First-principles data

Q: What does r2SCAN+U+rVV10 give for CoRe₂O₈·4H₂O (P1̄)?
A: The VB1–VB2 splitting in the spin channel of the VBM is 0.07 eV and the depth of the opposite-spin valence-band top below the VBM is 0.37 eV.

Task: estimate the r2SCAN meta-GGA result for Cl₃O₁₀Se₂Yb₅ (C2/m).
Answer: VB1–VB2 splitting in the spin channel of the VBM 0.02 eV

Q: What does r2SCAN+U give for the silver manganese fluoride Ag₂MnF₈ (C2/m)?
A: The VB1–VB2 splitting in the spin channel of the VBM is 0.01 eV.

Q: What does r2SCAN+rVV10 give for C₁₂H₁₂CoN₈ (P2₁/c)?
A: The VB1–VB2 splitting in the spin channel of the VBM is 0.00 eV.

Q: What does r2SCAN+U give for CoPdTeO6 (P-31c)?
A: The VB1–VB2 splitting in the spin channel of the VBM is 0.01 eV.

Task: estimate the r2SCAN meta-GGA result for Cu₂NbNdO₈Sr₂ (I4/mcm).
Answer: VB1–VB2 splitting in the spin channel of the VBM 0.00 eV

Q: What does r2SCAN meta-GGA give for 1212-type Ba₂Cu₂O₇TlY?
A: The VB1–VB2 splitting in the spin channel of the VBM is 0.00 eV.

Task: estimate the r2SCAN+U result for Sr3NiGe2O8 (P-3m1).
Answer: VB1–VB2 splitting in the spin channel of the VBM 0.07 eV

Task: estimate the r2SCAN+rVV10 result for GeLa₃S₆ (Cmc2₁).
Answer: VB1–VB2 splitting in the spin channel of the VBM 1.49 eV

Q: What does r2SCAN meta-GGA give for the thallium protactinium vanadium sulfide Tl₃PaV₂S₆ (C2/m)?
A: The VB1–VB2 splitting in the spin channel of the VBM is 0.00 eV.

Task: estimate the r2SCAN meta-GGA result for the palladium chromium titanium oxide PdCrTiO₆ (P4₂nm).
Answer: VB1–VB2 splitting in the spin channel of the VBM 0.03 eV

Q: What does r2SCAN+rVV10 give for the rubidium silver neptunium selenide Rb₂Ag₂NpSe₄ (C2/m)?
A: The VB1–VB2 splitting in the spin channel of the VBM is 0.39 eV.